First-principles data

| Formula | Space group | Functional | Result |
|---|---|---|---|
| bismuth telluride (Bi2Te3) | #166 | LDA | unit cell volume (hexagonal axes, Z = 3) 497.5 Å³ |
| Ca3Pd6Sn5 | Pmmn | r2SCAN | unit cell volume 586.9 Å³; number of atoms in the cell 28 |
| Sr3La4 | #8 | WC | unit cell volume (Z = 2) 560.5 Å³; volume per atom 40.03 Å³ |
| Hg5SeTe4 | #139 | PET-OMAD-S (machine-learned potential) | unit cell volume 526.0 Å³; number of formula units Z 2; volume per atom 26.30 Å³ |
| CuPdSn2S6 | #8 | rev-vdW-DF2 | unit cell volume 460.2 Å³; number of atoms in the cell 20; volume per atom 23.01 Å³ |
| LaSc2InN | #123 | HISS | unit cell volume (5 atoms) 105.1 Å³ |
| rutile GeO2 | P42/mnm | r2SCAN | unit cell volume (Z = 2) 56.07 Å³ |
| MgPo2 | Pnnm | r2SCAN | unit cell volume (6 atoms) 202.5 Å³ |
| Y2Mn3OsSi4 | P-4m2 | r2SCAN | unit cell volume 160.6 Å³; number of atoms in the cell 10 |
| Pb3HfZr2Se9 | #156 | PBEsol | unit cell volume (Z = 1) 435.3 Å³ |
| MoSnO4 | P213 | PET-OMat-S (machine-learned potential) | unit cell volume (Z = 4) 434.7 Å³; volume per atom 18.11 Å³ |
| Mn3SbO6 | R3 | r2SCAN+U | unit cell volume (hexagonal axes, 30 atoms) 343.5 Å³ |
| Ca2Pd4GeAs3 | P-4m2 | r2SCAN | unit cell volume 189.4 Å³; number of atoms in the cell 10 |
| Co4AlP3 | #26 | r2SCAN | unit cell volume (16 atoms) 183.4 Å³ |
| Ga2Al2BSb5 | R3m | PET-OMAD-S (machine-learned potential) | unit cell volume (hexagonal axes, Z = 3) 795.9 Å³ |
| Sr2AgB2S6 | #12 | WC | unit cell volume (Z = 2) 456.5 Å³ |
| lithium hexafluorosilicate (Li2SiF6) | #162 | r2SCAN | unit cell volume (9 atoms) 81.00 Å³ |
| CuBe2GaTe4 | #121 | r2SCANh | unit cell volume 397.4 Å³; number of formula units Z 2 |
| PbCu4(SeO3)4Br2 | #15 | r2SCAN+U | unit cell volume (Z = 4) 1498 Å³ |
| vanadium monoselenide (VSe) | #62 | LDA | unit cell volume 119.0 Å³; number of atoms in the cell 8 |
| PbGa2ZrO6 | #155 | MACE-MPA-0 (machine-learned potential) | unit cell volume (hexagonal axes) 354.1 Å³; number of formula units Z 3; volume per atom 11.80 Å³ |
| MgSO4 | I-4 | WC | unit cell volume (12 atoms) 179.0 Å³ |
| TaIr3 | #194 | r2SCAN | unit cell volume 118.4 Å³; number of formula units Z 2 |
| Sc3Mn2CuPb3 | #38 | PBEsol | unit cell volume 360.7 Å³; number of atoms in the cell 18 |